r2SCAN run on CaPt2BP (I4mm) finished: cell volume = 148.3 Å³, number of atoms in the cell = 10
r2SCAN run on LaIrGe (P63/mmc) finished: conventional cell volume = 135.1 Å³, number of formula units Z = 2
PET-MAD-S 1.6 (machine-learned potential) run on Al3B5N4As4 (Cm) finished: conventional cell volume (32 atoms) = 432.4 Å³, volume per atom = 13.51 Å³
PBE run on La2CuNSe2 (Ibam) finished: unit-cell volume = 590.9 Å³, number of atoms in the cell = 24, volume per atom = 24.62 Å³
optPBE-vdW run on Ga2NAs (P-4m2) finished: volume of the conventional unit cell (Z = 2) = 137.4 Å³
r2SCAN run on Ba2AgC (P-1) finished: unit cell volume = 1122 Å³, number of atoms in the cell = 32
SevenNet-0 (machine-learned potential) run on In2AlAs2Sb (Imm2) finished: unit cell volume (Z = 2) = 355.6 Å³
r2SCAN run on Li5SbS (P4/mmm) finished: unit-cell volume = 117.7 Å³, number of atoms in the cell = 7
PBEsol run on Mg4H3F5 (Imm2) finished: cell volume V (Z = 2) = 255.6 Å³
rVV10 run on C14H12N2O4 (P-1) finished: unit cell volume = 295.8 Å³, number of formula units Z = 1, volume per atom = 9.243 Å³
PBEsol run on otavite (CdCO3) (R-3c) finished: unit cell volume (hexagonal axes) = 344.7 Å³, number of formula units Z = 6, volume per atom = 11.49 Å³
PBEsol run on Fe4CoSe8 (C2/m) finished: unit-cell volume = 414.3 Å³, number of formula units Z = 2, volume per atom = 15.93 Å³